InAl2NP2 (I-4m2, #119), (100) slab, 7.5 Å thick by r2SCAN+SOC => surface ionization potential (IP) 4.9 eV
Ga2Al4O9 (P-3c1, #165), (0001) slab, Ga-terminated, with 3 O beneath, from the bulk band edges by DFT-HSE06 => surface ionization potential (IP) 7.3 eV